Task: estimate the rev-vdW-DF2 result for NbTaSeSTe2 (space group P3m1, trigonal).
Answer: unit cell volume 286.3 Å³ and number of formula units Z 2

Q: What does PBE give for CsCuCl2 (cesium copper chloride) (space group Cmcm, orthorhombic)?
A: The unit cell volume is 456.4 Å³, the number of atoms in the cell is 16 and the volume per atom is 28.52 Å³.

Task: estimate the PBEsol result for MgCdHg2Te4 (magnesium cadmium mercury telluride) (space group Pmm2, orthorhombic).
Answer: unit cell volume (8 atoms) 273.5 Å³

Task: estimate the PBEsol result for Cd3GaN (cadmium gallium nitride) (space group Pm-3m, cubic).
Answer: unit cell volume 94.87 Å³, number of atoms in the cell 5 and volume per atom 18.97 Å³

Task: estimate the PBEsol result for bcc Ta.
Answer: unit cell volume 35.32 Å³, number of atoms in the cell 2 and volume per atom 17.66 Å³

Q: What does PBE give for WP (tungsten phosphide) (space group P-6m2, hexagonal)?
A: The unit cell volume is 29.34 Å³ and the number of formula units Z is 1.

Q: What does PBEsol give for VBi2SbO8 (space group I-4, tetragonal)?
A: The unit cell volume (24 atoms) is 314.5 Å³ and the volume per atom is 13.10 Å³.

Q: What does OFR2 give for SrCa2S3 (strontium calcium sulfide) (space group P-3m1, trigonal)?
A: The unit cell volume is 143.0 Å³ and the number of formula units Z is 1.

Q: What does PBEsol give for Ba2CsO6I (space group R3, rhombohedral) (remark: doubtful)?
A: The unit cell volume (hexagonal axes, Z = 3) is 598.0 Å³.

Task: estimate the r2SCAN result for Sr6Si2O (space group P2_1/c, monoclinic).
Answer: unit cell volume 566.5 Å³ and number of atoms in the cell 18

Q: What does r2SCAN give for InGa2As3 (indium gallium arsenide) (space group I-4m2, tetragonal)?
A: The unit cell volume (12 atoms) is 295.0 Å³ and the volume per atom is 24.58 Å³.

Q: What does PET-OMAD-S (machine-learned potential) give for AlGa3Se6 (aluminum gallium selenide) (space group P1, triclinic)?
A: The unit cell volume is 244.9 Å³ and the number of formula units Z is 1.

Task: estimate the HSE06 result for TiAuZnGa intermetallic (space group P-1, triclinic).
Answer: unit cell volume (4 atoms) 63.15 Å³ and volume per atom 15.79 Å³

Q: What does r2SCAN give for Ga2O3 (space group Pbcn)?
A: The unit cell volume is 187.6 Å³, the number of formula units Z is 4 and the volume per atom is 9.380 Å³.

Task: estimate the r2SCAN result for Ba4SrCaN2Bi2 (space group Cmmm, orthorhombic).
Answer: unit cell volume (20 atoms) 631.8 Å³

Q: What does PBE+U give for ScMnBO4 (space group Pmc21)?
A: The unit cell volume is 311.9 Å³ and the number of atoms in the cell is 28.

Task: estimate the MACE-MPA-0 (machine-learned potential) result for CuNiSe2S2 (space group P2/m, monoclinic).
Answer: unit cell volume 105.5 Å³ and number of atoms in the cell 6

Task: estimate the PBEsol result for Zn2BaPAs (space group P3m1, trigonal).
Answer: unit cell volume (5 atoms) 111.9 Å³ and volume per atom 22.37 Å³

Task: estimate the HSE06 result for Ac2S3 (actinium sulfide) (space group Pnma, orthorhombic).
Answer: unit cell volume 554.8 Å³ and number of atoms in the cell 20

Task: estimate the PBEsol result for Mg2InAl3O8 (magnesium indium aluminum oxide) (space group Cm, monoclinic).
Answer: unit cell volume 292.8 Å³ and number of atoms in the cell 28

Task: estimate the PET-OMat-S+D3(BJ) (machine-learned potential) result for AlSCl (space group R3m, rhombohedral).
Answer: unit cell volume (hexagonal axes, Z = 3) 208.5 Å³ and volume per atom 23.17 Å³

Q: What does r2SCAN give for Ru2Ti3 intermetallic (space group I4/mmm, tetragonal)?
A: The unit cell volume is 148.2 Å³ and the number of atoms in the cell is 10.

Q: What does r2SCAN give for AlCuSeS (space group I2_12_12_1, orthorhombic)?
A: The unit cell volume (16 atoms) is 318.7 Å³.

Task: estimate the PET-OMat-S (machine-learned potential) result for FePt2Pd intermetallic (space group Pmmm, orthorhombic).
Answer: unit cell volume 56.89 Å³ and number of formula units Z 1

Q: What does PBEsol give for SnSi3 (space group P3m1)?
A: The unit cell volume (4 atoms) is 93.59 Å³ and the volume per atom is 23.40 Å³.

Q: What does rev-vdW-DF2 give for SrGe2 (strontium germanide) (space group P-3m1, trigonal)?
A: The unit cell volume (Z = 1) is 76.11 Å³.

Task: estimate the r2SCAN result for Hg5Be2Te7 (mercury beryllium telluride) (space group R-3m, rhombohedral).
Answer: unit cell volume (hexagonal axes, 42 atoms) 1089 Å³

Task: estimate the HSE06 result for Cd3HgSb3As2P3 (space group P2_1, monoclinic).
Answer: unit cell volume 696.7 Å³ and number of atoms in the cell 24

Q: What does PBEsol give for Sr2ZrTiO6 (strontium zirconium titanium oxide) (space group I4/m, tetragonal)?
A: The unit cell volume is 254.4 Å³ and the number of formula units Z is 2.

Q: What does r2SCAN give for Mg3B4O (space group P-3m1)?
A: The unit cell volume is 228.5 Å³, the number of atoms in the cell is 24 and the volume per atom is 9.520 Å³.

Task: estimate the PBEsol result for Ru2In3Pb intermetallic (space group Pmna, orthorhombic).
Answer: unit cell volume 255.9 Å³ and number of formula units Z 2

Task: estimate the r2SCAN+U result for CsMgPuF6 (space group Imma).
Answer: unit cell volume 608.0 Å³ and number of atoms in the cell 36